DFT results

CsY2TlSe4 (P-6m2) (+0.5% uniaxial strain along [0001]) was studied in optB88-vdW, where its volume equals 30.7 Å³/atom.
Cs₂NaAu₃C₆N₆ (P6₃/mmc) was studied in r2SCAN, where its vibrational free energy (50 K) equals 79 meV/atom, its vibrational free energy (100 K) equals 73 meV/atom, its vibrational free energy (200 K) equals 52 meV/atom, its vibrational free energy (298 K) equals 23 meV/atom, its vibrational free energy (600 K) equals -104 meV/atom and its vibrational free energy (1000 K) equals -324 meV/atom.
Rb4H2O2BrCl (Pm) was studied in SevenNet-l3i5 (machine-learned potential), where its shear modulus (Hill average) equals 4.94 GPa, its Young's modulus (Hill average) equals 12.85 GPa, its Poisson's ratio (Hill average) equals 0.299, its longitudinal speed of sound in a polycrystal equals 2.388 km/s, its transverse speed of sound in a polycrystal equals 1.278 km/s and its elastic Debye temperature equals 141.7 K.
Within r2SCAN, GaCa₂SbO₆ (P2₁/c) is found to have an electrons per atom (filled shells, Ga 4s) of 0.5, a band centre from the valence band top (filled shells, Ga 4s) of -6.14 eV, an electrons per atom (filled shells, Ga 4p) of 0.8, a band centre from the valence band top (filled shells, Ga 4p) of -3.63 eV, an electrons per atom (filled shells, Sb 5s) of 0.7 and a band centre from the valence band top (filled shells, Sb 5s) of -7.67 eV.
Within r2SCAN, PbCuSm (P6₃mc) is found to have a field gradient Vzz (Cu) of 0.38 ×10²¹ V/m², a field gradient's asymmetry (Cu) of 0.00, a quadrupole coupling size (Cu) of 2.01 MHz, a highest NQR line (Cu) of 1.01 MHz, a field gradient Vzz (Pb) of 16.7 ×10²¹ V/m² and a field gradient's asymmetry (Pb) of 0.00.
C₁₁H₁₂Cl₂N₂S₂ (Fdd2) was studied in r²SCAN+rVV10, where its hole mass (along c) equals 3.5 m_e, its hole mass (along b) equals 13 m_e and its hole mass (along a) equals 21 m_e.
Within PBEsol+D3, Ag₂BrI (P4/mmm) (on the lattice of Na2BrI) is found to have an elastic constant C33 of 28.51 GPa, an elastic constant C44 of 7.01 GPa, a Poisson's ratio (Hill average) of 0.354, a longitudinal speed of sound in a polycrystal of 2.229 km/s, a transverse speed of sound in a polycrystal of 1.059 km/s and an elastic Debye temperature of 116.3 K.
Within r2SCAN, LaAgNb2O7 (I-4m2) (remark: signs depend on the cell's orientation) is found to have a piezoelectric stress coefficient (e15) of 0.62 C/m² and a piezoelectric stress coefficient (e31) of 0.20 C/m².
PaRb₂Br₂Cl₄ (I4/mmm) was studied in HSE06, where its calculated band gap equals 3.34 eV.
Within r2SCAN, CdCu₂GeSe₂S₂ (C2) is found to have a strongest infrared line of 354 cm-1, a strongest infrared line's intensity of 308 km/mol, a total infrared intensity of 1474 km/mol and a highest polar longitudinal frequency of 368 cm-1.
HfCaGe₂O₇ (C2) was studied in r2SCAN, where its mean Bader charge (Ca) equals 1.64 e, its mean Bader charge (Hf) equals 2.78 e, its mean Bader charge (Ge) equals 2.51 e and its mean Bader charge (O) equals -1.35 e.
NbHfF₆ (Fm-3m) was studied in PBEsol, where its volume equals 17.4 Å³/atom.
ZrRuIrSn (I-4m2) was studied in r2SCAN, where its field gradient Vzz (Zr) equals -1.26 ×10²¹ V/m², its field gradient's asymmetry (Zr) equals 0.00, its quadrupole coupling size (Zr) equals 5.37 MHz, its highest NQR line (Zr) equals 1.61 MHz and its field gradient's asymmetry (Ru) equals 0.00.
Within r2SCAN, Na₂SbF₆ (P4₂/mnm) is found to have a distance to the next valence band of its spin of 0.00 eV.
Within r2SCAN, Sc₄C₂BiP (P-6m2) is found to have a volume of 17.4 Å³/atom.
hexagonal-diamond Ge was studied in Tersoff (force field), where its elastic constant C44 equals 53.63 GPa, its Poisson's ratio (Hill average) equals 0.195, its Vickers hardness (empirical estimate) equals 8.770 GPa, its longitudinal speed of sound in a polycrystal equals 5.362 km/s, its transverse speed of sound in a polycrystal equals 3.301 km/s and its elastic Debye temperature equals 383.4 K. In the lab, Ge (Fd-3m) shows a Poisson's ratio of 0.278 (close to -s12/s11, cube-axis value), a microindentation hardness of 7.8 GPa, a longitudinal speed of sound of 5.41 km/s and a transverse speed of sound of 3.26 km/s. In the lab, Ge (diamond, Fd-3m) shows a Debye temperature of 370 K.
A N substitutional on O in TaGaSrO₅ (C2/c) (site 8f at 0.1 0.2 0.6) was studied in r²SCAN with HSE06 band edges, where its emission width at 300 K (electron capture at charge 0) equals 0.73 eV.
Within HSE06, YbAs2O6 (P-31m) is found to have a calculated band gap of 0.42 eV.
Within HSE06, a (001)-oriented surface of C₂H₁₀CdCl₄N₂ (P2₁/c) (outermost layer HCl, subsurface H, from the bulk band edges) is found to have a surface electron affinity of 2.90 eV.
Within r2SCAN, ZnMgSe₂ (R-3m) is found to have an electron effective mass of 0.23 m_e.
Within r²SCAN+U, Fe₅Si₃O₁₂ (Cc) is found to have a mean Bader charge (Fe) of 1.72 e, a mean Bader charge (Si) of 3.30 e and a mean Bader charge (O) of -1.54 e.
RhMgKH₆ (F-43m) was studied in RPA@r²SCAN, where its formation energy equals -0.21 eV/atom.
The In 3d core level of zinc-blende InAs (F-43m) (reference: indium, in space group 139) was studied in r2SCAN, where its binding energy from the valence band top equals 443.91 eV, its binding energy shift equals 0.01 eV, its initial state part of the shift equals -0.48 eV and its screening part of the shift equals 0.49 eV.
RuNaFr₂F₆ (Fm-3m) was studied in r2SCAN, where its electron density of states mass equals 8.1 m_e, its effective density of conduction states at 300 K equals 5.8e+20 per cm³, its distance to the next conduction band of its spin equals 1.53 eV, its distance to the conduction bottom of the other spin equals 1.33 eV, its hole mass equals 27 m_e and its hole density of states mass equals 22 m_e.
GaCa₃P₃ (Cmce) (at 600 K) was studied in r2SCAN, where its frequency below which heat is carried (50%) equals 45 cm-1 and its frequency below which heat is carried (90%) equals 139 cm-1.
Within r2SCAN, ZrGaS (P4/nmm) is found to have a field gradient Vzz (Ga) of -10.3 ×10²¹ V/m², a field gradient's asymmetry (Ga) of 0.00, a quadrupole coupling size (Ga) of 42.5 MHz, a highest NQR line (Ga) of 21.3 MHz, a field gradient Vzz (Zr) of -0.72 ×10²¹ V/m² and a field gradient's asymmetry (Zr) of 0.00.
Within r2SCAN, Ni₂ScSi₂ (P4/nmm) is found to have a states at the Fermi level per eV per atom of its element (Sc 3d) of 0.68, a states at the Fermi level per eV per atom of its element (Ni 3d) of 0.52 and a states at the Fermi level per eV per atom of its element (Si 3p) of 0.29.
Within HSE06, AgPdInO4 (Imma) is found to have a calculated band gap of 1.33 eV.
Within r2SCAN, PdSe₂O₆ (P2₁/c) (at 600 K) is found to have a lattice thermal conductivity (a) of 8.2 W/(m K), a lattice thermal conductivity (b) of 3.8 W/(m K) and a lattice thermal conductivity (c) of 5.8 W/(m K).
CuTlRbBr₄ (P2₁) was studied in r²SCAN+U+rVV10, where its nearest neighbours (Cu–Br) equals 2.35 Å, its nearest neighbours (Tl–Br) equals 3.30 Å and its nearest neighbours (Rb–Br) equals 3.35 Å.
CsScSnF6 (P3) was studied in r2SCAN, where its electrons per atom (filled shells, Cs 5p) equals 6.0, its band centre from the valence band top (filled shells, Cs 5p) equals -5.80 eV, its electrons per atom (filled shells, Sc 3d) equals 1.0, its band centre from the valence band top (filled shells, Sc 3d) equals -3.70 eV, its electrons per atom (filled shells, Sn 5s) equals 1.8 and its band centre from the valence band top (filled shells, Sn 5s) equals -2.77 eV.
Within r2SCAN, Pt₂LuSi₂ (P4/nmm) is found to have a field gradient Vzz (Lu) of 8.03 ×10²¹ V/m², a field gradient's asymmetry (Lu) of 0.00, a quadrupole coupling size (Lu) of 678 MHz and a highest NQR line (Lu) of 145 MHz.